Calculated properties

Calculations on Al5 Bi2 P1 Sb2 (R3m) ((0001) plane strained biaxially by +1.6%, remaining dimensions unchanged) with r2SCAN (remark: doubtful: the gap is so narrow that the bands may be crossed or inverted) yield a calculated direct gap E$_g$,dir of 0.117 eV.
With r²SCAN+rVV10 shifted to the HSE06 gap, we obtain for Bi2 S3 (R$\bar{3}$c) a long-wavelength refractive index of 3.41, an ε$_∞$ of 11.6, a refractive index at a wavelength of 589 nm of 4.32, a long-wavelength refractive-index anisotropy of 0.073, a birefringence at a wavelength of 589 nm of 0.297 and an optical absorption edge at 1 μm⁻¹ (direct transitions only) of 1.83 eV. As measured, Bi2 S3 (orthorhombic, Pnma) has an electronic permittivity of 10.9.
Calculations on Bi1 Ge1 Se3 (R$\bar{3}$) with r²SCAN+D3(BJ) yield a lattice parameter along the a axis of 6.868 Å, a lattice constant c of 20.43 Å, a ρ of 6.191 g/cc, an average nearest-neighbor distance of 2.490 Å and an average distance d$_{avg}$ from Bi to the 6 nearest atoms of 2.975 Å.
Calculations on Pt1 Ta6 V2 (Immm) with GAM yield a DOS near E$_F$ (about ±0.2 eV) of 0.945 states/eV per atom.